DFT results

DFT (PBEsol) gives NaLa2TlSe2S2 (P2/m) a longitudinal wave velocity of the polycrystalline aggregate of 3.592 km/s, a shear sound speed (polycrystalline) of 2.001 km/s and an elastic Debye temperature θD of 217.4 K.

r2SCAN meta-GGA gives NbAs3O8 (Pc) a magnetic moment per atom of 0.00 μB per atom.